| compound | symmetry | case | measured | functional | remark | calculated band gap Eg [eV] |
|---|---|---|---|---|---|---|
| SnLuKO₄ | No. 62 | - | - | HSE06 hybrid DFT | - | 3.75 |
| MnCo | R-3m | +2% uniaxial strain along [11-20] | - | DFT (PBE) | - | 0.00 |
| AlBiBaS₄ | No. 14 | - | - | r2SCAN+rVV10 | - | 1.92 |
| Al₃InP₄ | No. 215 | - | - | HSE06@PBE | - | 2.40 |
| MoNaRbO₄ | No. 33 | - | - | r2SCANh | - | 5.94 |
| delafossite CuAlO2 | R-3m | +1% biaxial strain in the (0001) plane, other dimensions held | - | GLLB-SC | - | 3.36 |
| In₅P₂Sb₃ | No. 44 | - | - | r2SCAN meta-GGA | doubtful: the gap is so narrow that the bands may be crossed or inverted | 0.05 |
| Co₂LiGe | No. 225 | - | - | r2SCAN meta-GGA | - | 0.00 |
| FeOCl·2H₂O | No. 59 | - | - | r2SCAN+U+rVV10 | - | 2.39 |
| zinc monoxide (ZnO) | No. 216 | - | band gap 3.27 eV (zinc blende) | HSE06@PBE | - | 2.55 |
| rock-salt sodium hydride | - | - | - | GW (G0W0 from PBE) | - | 6.13 |
| PtBi₂O₂Br₄ | No. 12 | - | - | HSE06 hybrid DFT | - | 2.22 |